{"compound": "NiO4Ta", "space_group": "I41md", "method": "r2SCAN+U", "mean on site force constant (Ni) [N/m]": 316, "mean on site force constant (Ta) [N/m]": 370, "mean on site force constant (O) [N/m]": 217}
{"compound": "shandite Co3InS2Sn", "method": "r²SCAN", "mean on site force constant (Co) [N/m]": 199, "mean on site force constant (In) [N/m]": 96, "mean on site force constant (Sn) [N/m]": 129, "mean on site force constant (S) [N/m]": 209}
{"compound": "Ti5S8", "space_group": "C2/m", "method": "r²SCAN", "mean on site force constant (Ti) [N/m]": 138, "mean on site force constant (S) [N/m]": 144}
{"compound": "CaMg5Sb4", "space_group": "P-3m1", "method": "r2SCAN+rVV10", "mean on site force constant (Ca) [N/m]": 55, "mean on site force constant (Mg) [N/m]": 65, "mean on site force constant (Sb) [N/m]": 95}
{"compound": "HfS", "space_group": "I41md", "method": "r²SCAN", "mean on site force constant (Hf) [N/m]": 230, "mean on site force constant (S) [N/m]": 195}
{"compound": "shandite-type Pd3S2Tl2", "method": "r²SCAN", "mean on site force constant (Pd) [N/m]": 116, "mean on site force constant (Tl) [N/m]": 58, "mean on site force constant (S) [N/m]": 137}